{"formula": "NaLaSn2O6", "sg": "Fm-3m", "xc": "MACE-MPA-0 (machine-learned potential)", "unit cell volume (40 atoms) [Å³]": 539.2}
{"formula": "FeO₆SiSr₂", "sg": "Fm3̄m, cubic", "xc": "r2SCAN+U", "unit cell volume [Å³]": 442.0, "number of formula units Z": 4}
{"formula": "As₄CdSi₂Zn", "sg": "I4̄, tetragonal", "xc": "r²SCAN", "unit cell volume [Å³]": 363.0, "number of formula units Z": 2}
{"formula": "IrRuRh3Pt2", "sg": "Cm", "xc": "r²SCAN", "unit cell volume [Å³]": 198.5, "number of atoms in the cell": 14}
{"formula": "galena (PbS)", "xc": "GGA-PBEsol", "unit cell volume [Å³]": 204.8, "number of atoms in the cell": 8}
{"formula": "As₅Ru₇Sc₄Si", "sg": "P4/nmm, tetragonal", "xc": "r²SCAN", "unit cell volume [Å³]": 527.7, "number of atoms in the cell": 34}
{"formula": "NaPbNdRhO6", "sg": "P21", "xc": "r²SCAN", "unit cell volume [Å³]": 254.2, "number of formula units Z": 2}
{"formula": "3R-MoS₂", "xc": "r2SCAN+rVV10", "unit cell volume (hexagonal axes) [Å³]": 162.3, "number of formula units Z": 3}